Calculated properties

r2SCAN predicts that Al2Cu2S3Te (space group C2) has a static εr of 8.8.

r2SCAN+rVV10 with HSE06 band edges gives the 2D heterostructure In2Se3-tet/hafnium nitride bromide a conduction-band edge of In2Se3-tet above that of HfNBr of 0.0371 eV.

r2SCAN predicts that GaO6ScTe (space group P-31c) has an energy above the convex hull of 23 meV/atom, a cohesion energy of 5.07 eV per atom, a mass density of 5.59 g cm⁻³ and a ΔEf with SOC of -2.155 eV per atom.

HSE06 gives Cl2F2K2Ni (space group C2/m) a computed band gap of 4.92 eV.